{"formula": "cubic EuF2", "xc": "PBEsol, at 300 K with vibrations, on the crystal relaxed again in that", "conventional cell volume (12 atoms) [Å³]": 195.0}
{"formula": "HfZr5N5", "sg": "C2/m, monoclinic", "xc": "r2SCAN meta-GGA", "unit cell volume (Z = 2) [Å³]": 287.8}
{"formula": "BiIn3Te2", "sg": "I4/mmm, tetragonal", "xc": "r²SCAN+rVV10", "conventional cell volume (12 atoms) [Å³]": 357.5}
{"formula": "Cs2Au2SnS4", "sg": "Fddd, orthorhombic", "xc": "r²SCAN+rVV10", "unit cell volume [Å³]": 2128, "number of formula units Z": 8}
{"formula": "MgZr2O5", "sg": "Cmcm, orthorhombic", "xc": "r²SCAN+D3(BJ)-ATM", "cell volume V (Z = 4) [Å³]": 428.6}
{"formula": "Na4BaO3", "sg": "R3, rhombohedral", "xc": "r2SCAN meta-GGA", "cell volume V (hexagonal axes, 48 atoms) [Å³]": 742.1}
{"formula": "Li2Cu2TiS4", "sg": "I-42m, tetragonal", "xc": "PET-OMat-S (machine-learned potential)", "unit cell volume (18 atoms) [Å³]": 328.3}
{"formula": "RaCaScSbO6", "sg": "F-43m", "xc": "r2SCAN meta-GGA", "unit cell volume (40 atoms) [Å³]": 545.8}